formula  symmetry  functional  remark  result
double perovskite Ba2LaIrO6  R-3  HSE06 hybrid DFT  -  total magnetic moment 2.0 μB/formula unit
orthorhombic Y3AsS2  Immm  r2SCAN meta-GGA  -  net magnetic moment 0.00 μB per formula unit
tetragonal intermetallic Ti4Co9Al3  I4/mmm  r2SCAN meta-GGA  -  magnetic moment 9.89 μB/formula unit
orthorhombic Be7P3ON9  Pmc2_1  r2SCAN+rVV10  -  net magnetic moment 0.00 μB per formula unit
orthorhombic intermetallic SrGaAl  Pnma  r2SCAN meta-GGA  -  magnetic moment per formula unit 0.00 μB
cubic titanium chromium carbide Ti3CrC  Pm-3m  r2SCAN meta-GGA  -  magnetic moment 3.38 μB per formula unit
trigonal intermetallic Ca3La2Ni7  P-3m1  r2SCAN+rVV10  the magnetic order is undecided  net moment per formula unit 0.14 μB
orthorhombic intermetallic Fe5Co6Al  Immm  r2SCAN meta-GGA  -  magnetic moment 24.81 μB/formula unit
orthorhombic thallium barium oxide Tl2Ba2O5  Pnma  r2SCAN meta-GGA  -  total spin moment per formula unit 0.00 μB
orthorhombic PbCu2Se2S  Cmc2_1  r2SCAN meta-GGA  -  magnetic moment per formula unit 0.00 μB
rhombohedral bismuth copper telluride BiCuTe2  R3m  r2SCAN meta-GGA  -  net magnetic moment 0.00 μB/formula unit
rhombohedral iron zinc silicide Fe6ZnSi  R-3m  DFT-LDA  another spin order may be lower  net moment 11.90 μB/formula unit